{"compound": "tetragonal BaO2", "space_group": "I4/mmm", "system": "C on O's site, in equilibrium with the phases into which the crystal would decompose", "method": "r2SCAN with HSE06 band edges", "defect formation energy at the valence band maximum (q = +1) [eV]": 4.13, "defect formation energy at the valence band maximum (q = 0) [eV]": 5.26, "defect formation energy at the valence band maximum (q = -1) [eV]": 8.95, "defect formation energy at the valence band maximum (q = -2) [eV]": 13.14}
{"compound": "NbRhAl2", "space_group": "P4/mmm", "method": "r²SCAN", "shear modulus of elasticity [GPa]": 93.7, "E [GPa]": 239, "negative ratio of transverse to axial strain": 0.28, "theoretical density [g cm⁻³]": 6.95, "bulk modulus (K) [GPa]": 177, "elastic anisotropy index Aᵁ": 0.63}
{"compound": "amorphous Ge21Si18S61", "method": "r2SCAN with HSE06's shift", "remark": "a learned potential made the glass", "refractive index at a wavelength of 1550 nm": 2.166}
{"compound": "In4SiS4", "space_group": "Cc", "method": "r²SCAN", "remark": "signs depend on the cell's orientation", "frequency-doubling coefficient d33 [pm/V]": 35.6, "frequency-doubling coefficient d11 [pm/V]": 26.7, "frequency-doubling coefficient d32 [pm/V]": -8.90, "frequency-doubling coefficient d31 [pm/V]": -8.47, "frequency-doubling coefficient d13 [pm/V]": 8.00, "frequency-doubling coefficient d12 [pm/V]": -2.98}
{"compound": "Cd3BeS4", "space_group": "I-42m", "method": "PBEsol, with HSE06's band energies", "hole transport relaxation time τ_h [fs]": 20, "μ_h along c (tetragonal, trigonal or hexagonal) [cm2/V·s]": 36, "μ_h (best axis, full matrix elements) [cm2/V·s]": 36, "p-type Seebeck coefficient magnitude predicted by that model for 10¹⁸ carriers/cm³ [μV K⁻¹]": 490, "m*_DOS,h (HSE06 bands) [m_0]": 1.00, "basal-plane electron mobility (tetragonal, trigonal or hexagonal crystal) [cm2/V·s]": 330}
{"compound": "TlH3Cl6", "space_group": "R3m", "method": "r2SCAN+rVV10", "volume per atom [Å³ per atom]": 26.1}
{"compound": "Ga0.8125Al0.1875N/Ga0.5Al0.5N heterojunction, pseudomorphic on GaN(0001)", "method": "HSE06+SOC", "conduction-band offset (Ga0.5Al0.5N minus Ga0.8125Al0.1875N) [eV]": 0.363, "calculated energy gap of Ga0.8125Al0.1875N [eV]": 3.572, "calculated energy gap of Ga0.5Al0.5N [eV]": 4.121}
{"compound": "amorphous 90.5In2O3·9.5SnO2", "method": "r²SCAN", "remark": "a learned potential made the glass", "total dielectric constant (electronic + ionic)": 17.532}
{"compound": "Pd5CdP", "space_group": "P4/mmm", "method": "r²SCAN", "cadmium electric field gradient (V_zz) [×10²¹ V/m²]": -0.05, "EFG asymmetry parameter η at the Cd site": 0.00, "phosphorus electric field gradient (V_zz) [×10²¹ V/m²]": 0.22, "EFG asymmetry parameter η at the P site": 0.00}
{"compound": "YSc3Rh2", "space_group": "Pmc21", "method": "r²SCAN", "N(E_F) [per eV per atom]": 0.93}
{"compound": "TiS2", "space_group": "I41/amd", "system": "Ag on the Ti site (Ag_Ti), 1 in every 8 substituted", "method": "PBEsol", "substitutional energy [eV]": 5.49}
{"compound": "Ca3(BH4)3(BO3)", "space_group": "Cmc21", "system": "diffusion of interstitial Ca, ion charge: 2, path: the easiest", "method": "HSE06 on a learned potential's paths", "migration energy [eV]": 1.92}
{"compound": "KGaSi", "space_group": "P-6m2", "method": "r²SCAN", "hull distance [meV/atom]": 0.0, "cohesive energy per atom [eV/atom]": 2.98, "theoretical density [g cm⁻³]": 2.80}
{"compound": "SrAu2Si2", "space_group": "I4/mmm", "method": "r²SCAN", "interband imaginary permittivity ε″ at 3 eV": 6.5, "interband imaginary permittivity ε″ at 5 eV": 6.2}
{"compound": "ZnH4C4O4", "space_group": "C2/c", "method": "r²SCAN", "energy separation between the two highest valence bands [eV]": 0.00}
{"compound": "amorphous Fe60Ni21Zr19", "method": "r²SCAN", "remark": "a learned potential made the glass", "harmonic specific heat at 500 K [J/(g K)]": 0.385, "harmonic specific heat at 600 K [J/(g K)]": 0.388}
{"compound": "ZrRhAs", "space_group": "P4/nmm", "method": "PBEsol", "volume per atom [Å³ per atom]": 19.5}
{"compound": "double perovskite Ca2LuNbO6", "system": "conduction electrons", "method": "r2SCAN+SOC", "peak τ-scaled power factor σS²/τ at room temperature [×10¹⁰ W/(m K² s)]": 21, "peak τ-scaled power factor σS²/τ at 600 K [×10¹⁰ W/(m K² s)]": 44, "peak τ-scaled power factor σS²/τ at 900 K [×10¹⁰ W/(m K² s)]": 55}
{"compound": "CdSiPBi", "space_group": "I212121", "method": "HSE06", "calculated E_gap [eV]": 0.35}
{"compound": "TlSH", "space_group": "Cmcm", "method": "r²SCAN", "hull distance [meV/atom]": 16, "cohesive energy per atom [eV/atom]": 2.75, "theoretical density [g cm⁻³]": 5.90, "formation energy with SOC [eV/atom]": -0.243}
{"compound": "FeNi2MgN", "space_group": "P4/mmm", "method": "PBEsol", "transverse acoustic velocity v_T in polycrystalline form [km/s]": 3.620, "elastic-constant Debye temperature T_D [K]": 547.7}
{"compound": "YVO3", "space_group": "P63cm", "method": "r2SCAN+U", "net magnetic moment μ [μ_B/atom]": 0.00}
{"compound": "Na2Cu2CrS4", "space_group": "Cm", "method": "HSE06", "calculated E_gap [eV]": 0.00}
{"compound": "Co3Ag2Cu2", "space_group": "I4mm", "system": "(100) surface, 4.0 Å film", "method": "HSE06", "net magnetic moment μ [μ_B/atom]": 0.90}